First-principles data

## amorphous S-As (26 at.% As, balance S)
r2SCAN+rVV10 results
remark: a learned potential made the glass
harmonic specific heat at 500 K: 0.553 J/(g K)
harmonic specific heat at 600 K: 0.560 J/(g K)

## amorphous Si0.256C0.744:H (14 at.% H, density 2.324 g/cm³)
r2SCAN+rVV10 results
remark: a learned potential made the glass
harmonic specific heat at 100 K: 0.193 J/(g K)
harmonic specific heat at 150 K: 0.359 J/(g K)
harmonic specific heat at 200 K: 0.520 J/(g K)
harmonic specific heat at 250 K: 0.667 J/(g K)
harmonic specific heat at 300 K: 0.799 J/(g K)
harmonic specific heat at 400 K: 1.02 J/(g K)

## amorphous Ge-Te-As-P (30 at.% Te, 27 at.% As and 7 at.% P, balance Ge)
r2SCAN+rVV10 results
remark: a learned potential made the glass
harmonic specific heat at 500 K: 0.282 J/(g K)
harmonic specific heat at 600 K: 0.284 J/(g K)

## amorphous Ta84Zr16 oxide
r2SCAN+rVV10 results
remark: a learned potential made the glass
harmonic specific heat at 500 K: 0.366 J/(g K)
harmonic specific heat at 600 K: 0.379 J/(g K)

## amorphous Co60Al19B14Si7
DFT (r2SCAN) results
remark: a learned potential made the glass
harmonic specific heat at 100 K: 0.237 J/(g K)
harmonic specific heat at 150 K: 0.347 J/(g K)
harmonic specific heat at 200 K: 0.415 J/(g K)
harmonic specific heat at 250 K: 0.458 J/(g K)
harmonic specific heat at 300 K: 0.486 J/(g K)
harmonic specific heat at 400 K: 0.518 J/(g K)

## amorphous La76Ba18Hf6 oxide
r2SCAN+rVV10 results
remark: a learned potential made the glass
harmonic specific heat at 100 K: 0.176 J/(g K)
harmonic specific heat at 150 K: 0.239 J/(g K)
harmonic specific heat at 200 K: 0.280 J/(g K)
harmonic specific heat at 250 K: 0.305 J/(g K)
harmonic specific heat at 300 K: 0.322 J/(g K)
harmonic specific heat at 400 K: 0.341 J/(g K)

## amorphous Mo-Cu-Zr (23 at.% Cu and 19 at.% Zr, balance Mo)
DFT (r2SCAN) results
remark: a learned potential made the glass
harmonic specific heat at 500 K: 0.279 J/(g K)
harmonic specific heat at 600 K: 0.281 J/(g K)

## amorphous zinc hafnium silicon oxide (Hf/(Zn+Hf+Si) = 0.26, Si/(Zn+Hf+Si) = 0.05)
r2SCAN+rVV10 results
remark: a learned potential made the glass
harmonic specific heat at 100 K: 0.186 J/(g K)
harmonic specific heat at 150 K: 0.263 J/(g K)
harmonic specific heat at 200 K: 0.321 J/(g K)
harmonic specific heat at 250 K: 0.364 J/(g K)
harmonic specific heat at 300 K: 0.395 J/(g K)
harmonic specific heat at 400 K: 0.434 J/(g K)

## amorphous Fe-B-Co (33 at.% B and 28 at.% Co, balance Fe)
DFT (r2SCAN) results
remark: a learned potential made the glass
harmonic specific heat at 500 K: 0.545 J/(g K)
harmonic specific heat at 600 K: 0.558 J/(g K)

## amorphous Cu-Nb-Ni-Ti-Zr (18.8 at.% Nb, 18.8 at.% Ni, 18.8 at.% Ti and 18.8 at.% Zr, balance Cu)
DFT (r2SCAN) results
remark: a learned potential made the glass
harmonic specific heat at 500 K: 0.347 J/(g K)
harmonic specific heat at 600 K: 0.349 J/(g K)

## amorphous W-Zr (24 at.% Zr, balance W)
DFT (r2SCAN) results
remark: a learned potential made the glass; some cells are partly ordered
harmonic specific heat at 500 K: 0.152 J/(g K)
harmonic specific heat at 600 K: 0.153 J/(g K)

## amorphous aluminum silicon tellurium oxide (Al/(Al+Si+Te) = 0.21, Si/(Al+Si+Te) = 0.1)
r2SCAN+rVV10 results
remark: a learned potential made the glass
harmonic specific heat at 100 K: 0.193 J/(g K)
harmonic specific heat at 150 K: 0.274 J/(g K)
harmonic specific heat at 200 K: 0.336 J/(g K)
harmonic specific heat at 250 K: 0.384 J/(g K)
harmonic specific heat at 300 K: 0.420 J/(g K)
harmonic specific heat at 400 K: 0.470 J/(g K)

## amorphous C64Si22N14 at 2.626 g/cm³
r2SCAN+rVV10 results
remark: a learned potential made the glass
harmonic specific heat at 100 K: 0.152 J/(g K)
harmonic specific heat at 150 K: 0.308 J/(g K)
harmonic specific heat at 200 K: 0.465 J/(g K)
harmonic specific heat at 250 K: 0.611 J/(g K)
harmonic specific heat at 300 K: 0.740 J/(g K)
harmonic specific heat at 400 K: 0.948 J/(g K)

## amorphous Ge22S65Se13
r2SCAN+rVV10 results
remark: a learned potential made the glass
harmonic specific heat at 500 K: 0.506 J/(g K)
harmonic specific heat at 600 K: 0.513 J/(g K)

## amorphous Ni57Zn43
DFT (r2SCAN) results
remark: a learned potential made the glass; some cells are partly ordered
harmonic specific heat at 100 K: 0.248 J/(g K)
harmonic specific heat at 150 K: 0.317 J/(g K)
harmonic specific heat at 200 K: 0.351 J/(g K)
harmonic specific heat at 250 K: 0.369 J/(g K)
harmonic specific heat at 300 K: 0.379 J/(g K)
harmonic specific heat at 400 K: 0.390 J/(g K)

## amorphous Se-Ge-As (34 at.% Ge and 29 at.% As, balance Se)
r2SCAN+rVV10 results
remark: a learned potential made the glass
harmonic specific heat at 500 K: 0.323 J/(g K)
harmonic specific heat at 600 K: 0.325 J/(g K)

## amorphous AlSiBON (20.5 at.% Al, 13.8 at.% Si, 7.5 at.% B, 35.5 at.% O and 22.7 at.% N)
r2SCAN+rVV10 results
remark: a learned potential made the glass
harmonic specific heat at 500 K: 1.03 J/(g K)
harmonic specific heat at 600 K: 1.10 J/(g K)

## amorphous Sb29Ge23S24Se24
r2SCAN+rVV10 results
remark: a learned potential made the glass
harmonic specific heat at 100 K: 0.214 J/(g K)
harmonic specific heat at 150 K: 0.257 J/(g K)
harmonic specific heat at 200 K: 0.279 J/(g K)
harmonic specific heat at 250 K: 0.291 J/(g K)
harmonic specific heat at 300 K: 0.298 J/(g K)
harmonic specific heat at 400 K: 0.306 J/(g K)

## amorphous Al58Hf42 oxide
r2SCAN+rVV10 results
remark: a learned potential made the glass
harmonic specific heat at 100 K: 0.138 J/(g K)
harmonic specific heat at 150 K: 0.223 J/(g K)
harmonic specific heat at 200 K: 0.296 J/(g K)
harmonic specific heat at 250 K: 0.354 J/(g K)
harmonic specific heat at 300 K: 0.399 J/(g K)
harmonic specific heat at 400 K: 0.458 J/(g K)

## amorphous Se-Ge-As (30 at.% Ge and 25 at.% As, balance Se)
r2SCAN+rVV10 results
remark: a learned potential made the glass
harmonic specific heat at 100 K: 0.220 J/(g K)
harmonic specific heat at 150 K: 0.267 J/(g K)
harmonic specific heat at 200 K: 0.290 J/(g K)
harmonic specific heat at 250 K: 0.303 J/(g K)
harmonic specific heat at 300 K: 0.310 J/(g K)
harmonic specific heat at 400 K: 0.318 J/(g K)

## amorphous Hf51La29Sc20 oxynitride with 19% N
r2SCAN+rVV10 results
remark: a learned potential made the glass
harmonic specific heat at 100 K: 0.137 J/(g K)
harmonic specific heat at 150 K: 0.200 J/(g K)
harmonic specific heat at 200 K: 0.248 J/(g K)
harmonic specific heat at 250 K: 0.283 J/(g K)
harmonic specific heat at 300 K: 0.308 J/(g K)
harmonic specific heat at 400 K: 0.339 J/(g K)

## amorphous Co68Nb16Si16
DFT (r2SCAN) results
remark: a learned potential made the glass
harmonic specific heat at 500 K: 0.405 J/(g K)
harmonic specific heat at 600 K: 0.409 J/(g K)

## amorphous Si:H (24 at.% H, density 2.240 g/cm³)
r2SCAN+rVV10 results
remark: a learned potential made the glass
harmonic specific heat at 500 K: 0.955 J/(g K)
harmonic specific heat at 600 K: 0.995 J/(g K)

## amorphous aluminum barium lanthanum silicon oxide (Ba/(Al+Ba+La+Si) = 0.3, La/(Al+Ba+La+Si) = 0.28, Si/(Al+Ba+La+Si) = 0.08)
r2SCAN+rVV10 results
remark: a learned potential made the glass
harmonic specific heat at 500 K: 0.464 J/(g K)
harmonic specific heat at 600 K: 0.480 J/(g K)